First-principles data

## HfTe2/1L h-BN junction
r²SCAN+rVV10 results
unrelaxed separation energy per unit area: 0.243 J m⁻²
height of the monolayer above the substrate surface: 3.595 angstrom
contact work function: 4.871 eV
sheet-induced vacuum level shift: -0.169 eV

## Fe (110)/1L TiS3 junction
r²SCAN+rVV10 results
remark: the sheet didn't stay whole
unrelaxed separation energy per unit area: 2.860 J m⁻²
height of the monolayer above the substrate surface: 1.946 angstrom
contact work function: 5.058 eV
sheet-induced vacuum level shift: -0.135 eV

## Ti2CCl2/1L GeSe junction
r²SCAN+rVV10 results
unrelaxed separation energy per unit area: 0.271 J m⁻²
height of the monolayer above the substrate surface: 3.402 angstrom
contact work function: 4.562 eV
sheet-induced vacuum level shift: 0.086 eV

## monolayer MoSSe (Se side down) on As(01-12)
r²SCAN+rVV10 results
unrelaxed separation energy per unit area: 0.381 J m⁻²
height of the monolayer above the substrate surface: 3.292 angstrom
contact work function: 4.445 eV
sheet-induced vacuum level shift: 0.758 eV

## monolayer PtSe2 on W(111)
r²SCAN+rVV10 results
remark: the sheet didn't stay whole
unrelaxed separation energy per unit area: 3.753 J m⁻²
height of the monolayer above the substrate surface: 1.71 angstrom
contact work function: 4.221 eV
sheet-induced vacuum level shift: 0.917 eV

## V (110)/1L MoSe2 junction
r²SCAN+rVV10 results
unrelaxed separation energy per unit area: 1.844 J m⁻²
height of the monolayer above the substrate surface: 2.251 angstrom
contact work function: 4.924 eV
sheet-induced vacuum level shift: -0.357 eV

## W (110)/1L SnS2 junction
r²SCAN+rVV10 results
remark: the sheet didn't stay whole
unrelaxed separation energy per unit area: 7.59 J m⁻²
height of the monolayer above the substrate surface: 1.78 angstrom
contact work function: 4.91 eV
sheet-induced vacuum level shift: 0.960 eV

## NiAl (110)/1L ZrSe2 junction
r²SCAN+rVV10 results
unrelaxed separation energy per unit area: 0.689 J m⁻²
height of the monolayer above the substrate surface: 2.46 angstrom
contact work function: 4.889 eV
sheet-induced vacuum level shift: 0.053 eV

## Nb2CS2/1L WSi2N4 junction
r²SCAN+rVV10 results
unrelaxed separation energy per unit area: 0.335 J m⁻²
height of the monolayer above the substrate surface: 3.26 angstrom
contact work function: 5.78 eV
sheet-induced vacuum level shift: -0.589 eV

## W (110)/1L InSe junction
r²SCAN+rVV10 results
remark: the sheet didn't stay whole
unrelaxed separation energy per unit area: 4.73 J m⁻²
height of the monolayer above the substrate surface: 1.96 angstrom
contact work function: 5.03 eV
sheet-induced vacuum level shift: 0.315 eV

## monolayer ZrS2 on HfN(100)
r²SCAN+rVV10 results
remark: the sheet didn't stay whole
unrelaxed separation energy per unit area: 2.17 J m⁻²
height of the monolayer above the substrate surface: 2.59 angstrom
contact work function: 2.24 eV
sheet-induced vacuum level shift: 2.95 eV

## Mg (0001)/1L PtSe2 junction
r²SCAN+rVV10 results
remark: the sheet didn't stay whole
unrelaxed separation energy per unit area: 1.38 J m⁻²
height of the monolayer above the substrate surface: 2.23 angstrom
contact work function: 3.74 eV
sheet-induced vacuum level shift: 1.26 eV

## W (100)/1L WSi2N4 junction
r²SCAN+rVV10 results
unrelaxed separation energy per unit area: 1.035 J m⁻²
height of the monolayer above the substrate surface: 2.35 angstrom
contact work function: 4.188 eV
sheet-induced vacuum level shift: -1.028 eV

## TiN (100)/1L WSSe (S side down) junction
r²SCAN+rVV10 results
unrelaxed separation energy per unit area: 0.658 J m⁻²
height of the monolayer above the substrate surface: 2.97 angstrom
contact work function: 2.86 eV
sheet-induced vacuum level shift: 0.645 eV

## Ca2N/1L GaS junction
r²SCAN+rVV10 results
unrelaxed separation energy per unit area: 1.31 J m⁻²
height of the monolayer above the substrate surface: 2.30 angstrom
contact work function: 3.61 eV
sheet-induced vacuum level shift: 0.347 eV

## Bi (0001)/1L Bi2Se3 junction
r²SCAN+rVV10 results
unrelaxed separation energy per unit area: 0.317 J m⁻²
height of the monolayer above the substrate surface: 3.028 angstrom
contact work function: 4.334 eV
sheet-induced vacuum level shift: 0.368 eV